Computed values

[DFT-r2SCAN] Fe4P12Sn [Im-3]: formation enthalpy = -0.2 eV/atom
[r²SCAN with HSE06 band edges] monoclinic HfO2, boron substitutional on hafnium (BHf): PL band width W(300 K) for electron capture by the 0 state = 0.71 eV